DFT results

[r2SCAN] C5 Co3 Sr4 (No. 2): E_form = -0.06 eV atom⁻¹
[r2SCAN+rVV10] Ce1 Ho2 K3 S6 (No. 12): E_form = -2.18 eV atom⁻¹
[r2SCAN+D3] CsGdHgSe3 (Cmcm): E_form = -1.45 eV atom⁻¹
[r2SCAN] Ir2 Sn1 Ti1 (No. 139): E_form = -0.65 eV atom⁻¹
[r2SCAN] ordered Ba0.75Sr0.25Si2 (No. 155): E_form = -0.43 eV atom⁻¹
[r2SCAN+rVV10] Gd1 Hg1 K1 Se3 (No. 63): E_form = -1.40 eV atom⁻¹
[r2SCAN] C2 Nb2 Sc1 (No. 15): E_form = -0.64 eV atom⁻¹
[PET-OMAD-S (machine-learned potential)] Al2 Cu3 Ta1 (No. 194): E_form = -0.18 eV atom⁻¹
[r2SCAN+U] Ba2 Co4 La2 O11 (No. 10): E_form = -2.30 eV atom⁻¹
[r2SCAN+U] AlVO4 (P3121): E_form = -2.76 eV atom⁻¹
[r2SCAN+U+rVV10] NaMnI4 (C2/m): E_form = -0.81 eV atom⁻¹
[r2SCAN] Cu1 Mo1 Rh2 (No. 59): E_form = -0.15 eV atom⁻¹
[LAK] Ag1 Se2 Y1 (No. 166): E_form = -1.38 eV atom⁻¹
[r2SCAN] Sc2Ru3Si (P63/mmc): E_form = -0.62 eV atom⁻¹
[MACE-MPA-0+D3(BJ) (machine-learned potential)] Br2 Cs2 I4 Na1 Rh1 (No. 12): E_form = -1.35 eV atom⁻¹
[r2SCAN] Cu2 Ge1 Mg1 Se4 (No. 121): E_form = -0.58 eV atom⁻¹
[r2SCAN+rVV10] Ag3 Br2 I2 (No. 2): E_form = -0.32 eV atom⁻¹
[LDA] As1 Ba2 In2 P3 Sr1 (No. 8) (remark: doubtful: it includes the strain energy of another functional's geometry): E_form = -0.83 eV atom⁻¹
[r2SCAN+U] KCe2NbO6 (C2/m): E_form = -3.37 eV atom⁻¹
[r2SCAN] La3 Ni2 Zn4 (No. 12): E_form = -0.34 eV atom⁻¹
[r2SCAN] ThPtSi (F-43m), no spin: E_form = -0.98 eV atom⁻¹
[r2SCAN+rVV10] As1 S4 Sc5 (No. 71): E_form = -2.05 eV atom⁻¹
[r2SCAN] Bi2 O4 Zn1 (No. 130): E_form = -1.32 eV atom⁻¹
[HSE06] Mo3 Rh1 (No. 225): E_form = 0.28 eV atom⁻¹
[r2SCAN+rVV10] As1 Br2 Th2 (No. 164): E_form = -1.65 eV atom⁻¹
[r2SCAN] ScNi0.524Pt0.476Sn (No. 189), random solid solution: E_form = -0.85 eV atom⁻¹
[r2SCAN+U+rVV10] I8 Li5 Mn1 (No. 65): E_form = -1.12 eV atom⁻¹
[r2SCAN+U+rVV10] NH4MnCl3 (P21/c): E_form = -1.00 eV atom⁻¹
[r2SCAN+rVV10] Fe2 Lu1 O5 Sr1 (No. 123): E_form = -2.54 eV atom⁻¹
[PBEsol] strontium hexafluorosilicate (No. 148) (remark: doubtful: it relaxed to a cell whose proportions differ from the given one's by over 8%): E_form = -3.54 eV atom⁻¹
[r2SCAN+D3(BJ)-ATM] In4BP5 (R3m): E_form = -0.11 eV atom⁻¹
[PET-OMat-S+D3(BJ) (machine-learned potential)] Li3BrICl (Cc): E_form = -1.76 eV atom⁻¹